First-principles data

With r2SCAN+rVV10, we obtain for melt-quenched amorphous arsenic-antimony-tellurium-selenium (28 at.% As, 6 at.% Sb, 52 at.% Te and 14 at.% Se) (remark: a learned potential made the glass) a harmonic heat capacity (500 K) of 0.233 J/(g K) and a harmonic heat capacity (600 K) of 0.234 J/(g K).
Calculations on holes in Ge4TeSe3 [R3m] with r2SCAN + SOC (remark: The undoped crystal's own electrons and holes change the coefficient by 10 μV/K or more up to 10¹⁸ per cm³ at 300 K, up to 10¹⁹ at 600 K and up to 10²⁰ at 900 K, and the second set's often at heavier doping and lower temperature too. Those values hang on the gap, and on giving electrons and holes the same relaxation time. r2SCAN usually makes a gap too narrow. HSE06 gives these bands a gap of 0.21 eV) yield a Seebeck coefficient at 300 K (doping 1e+18 per cm³) of 177 μV/K, a Seebeck coefficient at 300 K (doping 1e+19 per cm³) of 221 μV/K, a Seebeck coefficient at 300 K (doping 1e+20 per cm³) of 110 μV/K and a Seebeck coefficient at 300 K (doping 1e+21 per cm³) of 39 μV/K.
With r2SCAN, we obtain for Ca2MgIn9 [P4/mmm] a permittivity at 633 nm (ε1) of -31 and a permittivity at 633 nm (ε2) of 17.
With LDA, we obtain for Ge2NiF6 [P-3] a largest spin moment on one atom of 1.635 μB and a hole mass (harmonic mean over directions) of 4.643 m_e.
Calculations on BaMgTe2 [R-3m] with r2SCAN+rVV10 yield a density of 5.11 g/cm³, an energy above competing phases of 97 meV/atom and a cohesive energy of 3.74 eV/atom.
With r2SCAN+rVV10, we obtain for NaGdCl<sub>4</sub> (sodium gadolinium chloride) [P-1] an elastic constant (C45) of 0.0 GPa, an elastic constant (C46) of -1.1 GPa and an elastic constant (C56) of -1.9 GPa.
Calculations on La<sub>3</sub>Mn<sub>2</sub>Os<sub>3</sub>O<sub>14</sub> (lanthanum manganese osmium oxide) [C2] with r2SCAN+U yield a largest atomic moment of 4.07 μB, a magnetisation of 0.00 T and a lead of parallel spins over the best other order of -40 meV per magnetic atom.
With r2SCAN, we obtain for intermetallic Ti<sub>4</sub>MoIr<sub>5</sub> [P4/mmm] an energy of formation of -0.8 eV/atom.
With r2SCAN, we obtain for GaSbO4 [Pnc2] a volume of 11 Å³/atom.
With r2SCAN+rVV10, we obtain for the (11-20) surface plane of WTe (tungsten telluride) [P6<sub>3</sub>/m] a work function of 5.0 eV.
Calculations on SrNiPdSb<sub>2</sub> (strontium nickel palladium antimonide) [P4/nmm] with r2SCAN yield an electrons per atom (filled shells, Ni 3d) of 9.0, a band centre from the Fermi level (filled shells, Ni 3d) of -1.64 eV, an electrons per atom (filled shells, Pd 4d) of 9.4, a band centre from the Fermi level (filled shells, Pd 4d) of -3.42 eV, an electrons per atom (filled shells, Sb 5s) of 1.7 and a band centre from the Fermi level (filled shells, Sb 5s) of -9.78 eV.
Calculations on the (001) surface of NbSiSb [P4/nmm] with r2SCAN yield a surface energy of 0.9 J/m2.